Computed values

compound	space group	functional	L* value	CIELAB a*	CIE 1976 b* coordinate	chroma C*
Cu5S4	I-42m	r2SCAN	47	54	-6	55